Zr3GeO8 in I-42m, Zr on Ge's site / r²SCAN with HSE06 band edges (remark: further charges may be stable) / (2+/0) defect level above the top of the valence band: 0.63 eV / (2+/0) defect level below the bottom of the conduction band: 5.09 eV
HgBeSe2 in Pna21, La on Hg's site / HSE / (1+/0) defect level above the top of the valence band: 1.91 eV / (1+/0) defect level below the bottom of the conduction band: 0.01 eV
orthorhombic HfO$_{2}$ in Pca2$_{1}$, No. 29, nearest-neighbor Zr$_\text{Hf}$–Va$_\text{Hf}$ pair / HSE (remark: the host may rearrange around Zr_Hf–v_Hf(-1); Zr_Hf–v_Hf can rearrange into a lower defect) / (1−/2−) defect level above the top of the valence band: 1.83 eV / (1−/2−) defect level below the bottom of the conduction band: 4.25 eV
monoclinic HgCd$_{2}$S$_{3}$ in Cc, No. 9, F$_\text{S}$ center, site 4a at 0.37 0.42 0.12 / HSE / (1+/0) defect level above the top of the valence band: 1.51 eV / (1+/0) defect level below the bottom of the conduction band: 0.01 eV